Simulation summary

GGA-PBEsol predicts that La2MoWN6 (space group #146) has a volume of the conventional unit cell (hexagonal axes, 30 atoms) of 380.1 Å³. GGA-PBEsol predicts that CsKLiSb (space group #11) has a volume of the conventional unit cell of 300.7 Å³ and a number of atoms in the cell of 8. GGA-PBEsol predicts that Fe6SnBi (space group #187) has a volume of the conventional unit cell (8 atoms) of 112.3 Å³. r²SCAN predicts that MgCo3B2 (space group #191) has a volume of the conventional unit cell of 59.46 Å³, a number of formula units Z of 1 and a volume per atom of 9.910 Å³. r²SCAN gives Ag3CuIn4 (space group #25) a volume of the conventional unit cell (8 atoms) of 163.0 Å³. r²SCAN gives LiMn(SO4)F (space group P-1) a volume of the conventional unit cell of 189.4 Å³ and a number of atoms in the cell of 16. HSE gives TiWCoCu (space group #47) a volume of the conventional unit cell of 52.51 Å³ and a number of formula units Z of 1. GGA-PBE predicts that YPtSn (space group #189) has a volume of the conventional unit cell (9 atoms) of 198.0 Å³.